Computed values

ThCr2Si2-type YIr2Si2 by Meep, on r2SCAN => image contrast of the mask's dense lines 96.6 %, best focus (BF) difference between two pitches on the photomask 5.8 nm